First-principles data

We ran r²SCAN+rVV10 on BeBrF (space group P21/c, #14) and found that its V/N is 20.4 A^3/atom.

When MgZnO2 (space group P-6m2) (-2% biaxial strain in the (0001) plane) is calculated with PET-MAD-S 1.6 (machine-learned potential), the strain-induced change in total energy is 7.413 meV per atom and the average in-plane stress (σxx + σyy)/2 (tensile > 0) is -5.602 GPa.

We ran r²SCAN+rVV10 on zinc fluoride (Zn3F7) (space group Pmmm, #47) and found that its theoretical density is 4.18 g/cm3, its decomposition energy ΔEd (compound minus competing phases) is 90 meV per atom, its cohesive energy of the solid is 3.40 eV atom⁻¹ and its DOS at the Fermi level is 0.30 per eV per atom.

We ran GW (G0W0@PBE) on 4H-ZnSe (space group P63mc, #186) ((0001) plane strained biaxially by +3.6%) and found that its theoretical lowest direct band-gap energy E_dir is 1.898 eV. In the lab, unstrained ZnSe (F-43m) shows a band gap of 2.8 eV (bulk).

We ran WC on lithium copper silicide (LiCu2Si) (space group Fm-3m, #225) and found that its D(E) averaged from about 0.2 eV below to about 0.2 eV above EF is 0.222 states/eV per atom and its average vF is 10.68 10⁵ m/s.

We ran r2SCAN on tungsten molybdenum boride (WMoB) (space group P3m1, #156) and found that its electron-phonon resistivity at 300 K is 11.9 μΩ·cm.

When calcium palladium arsenide (CaPd2As2) (space group I4/mmm, #139) is calculated with PBEsol, the lowest zone-center optical phonon frequency (negative if imaginary) is 45.34 cm^-1.

We ran PBE on intermetallic ZrCu2Be (space group Fm-3m, #225) and found that its V/N is 13.9 A^3/atom.